hexagonal Zn2Sc (space group P-62m) was studied in r2SCAN+SOC, where its volume of the unit cell (Z = 3) equals 152.7 Å³ and its volume per atom equals 16.97 Å³.
RTP (rubidium titanyl phosphate) was studied in r2SCAN+rVV10, where its volume of the unit cell equals 882.6 Å³ and its number of atoms in the cell equals 64.
Within GFN1-xTB (tight binding), orthorhombic Al2InP3 (space group Imm2) is found to have a volume of the unit cell of 275.6 Å³ and a number of formula units Z of 2.
Within PET-OMat-S (machine-learned potential), monoclinic AlYGaScN4 (space group Pm) is found to have a volume of the unit cell (Z = 1) of 108.4 Å³ and a volume per atom of 13.55 Å³.
orthorhombic HgFeCd2Te4 (space group Pmm2) was studied in HISS, where its volume of the unit cell (8 atoms) equals 268.0 Å³.
tetragonal RuLi4O4 (space group I4/m) was studied in HSE, where its volume of the unit cell equals 182.1 Å³ and its number of formula units Z equals 2.
Within GGA-PBEsol, monoclinic SnAl4O8 (space group C2/m) is found to have a volume of the unit cell of 276.2 Å³ and a number of atoms in the cell of 26.
2H-copper indium oxide (space group P63/mmc) was studied in PW91, where its volume of the unit cell (Z = 2) equals 115.4 Å³ and its volume per atom equals 14.43 Å³.
tetragonal Hg2BeMgS4 (space group I-42m) was studied in HSE, where its volume of the unit cell (16 atoms) equals 346.7 Å³ and its volume per atom equals 21.67 Å³.
cubic In2HgO4 (space group Fd-3m) was studied in r²SCAN, where its volume of the unit cell (56 atoms) equals 799.1 Å³.
tetragonal Ga2BaTe4 (space group P4/nbm) was studied in r2SCAN+rVV10, where its volume of the unit cell (Z = 2) equals 485.7 Å³ and its volume per atom equals 34.69 Å³.
monoclinic ordered Mg0.5Cd0.25Zn0.25O (space group Cm) was studied in HSE, where its volume of the unit cell (16 atoms) equals 206.3 Å³ and its volume per atom equals 12.89 Å³.
rhombohedral Sc2MgSiS6 (space group R-3) was studied in GGA-PBEsol, where its volume of the unit cell (hexagonal axes, 30 atoms) equals 572.2 Å³ and its volume per atom equals 19.07 Å³.
Within r2SCAN+rVV10, rhombohedral InSbTe3 (space group R3m) is found to have a volume of the unit cell (hexagonal axes, Z = 3) of 484.2 Å³ and a volume per atom of 32.28 Å³.
Within LDA, Mo2O2I7Br (space group P1) is found to have a volume of the unit cell of 332.8 Å³ and a number of formula units Z of 1.
tetragonal NiPt2YB (space group P4/mmm) was studied in optB88-vdW, where its volume of the unit cell equals 76.69 Å³ and its number of atoms in the cell equals 5.